| crystal | space group | functional | d ln M/d ln V | incompressibility K [GPa] |
|---|---|---|---|---|
| CoRhZnGa | F-43m, No. 216 | DFT (r2SCAN) | 1.96 | 171 |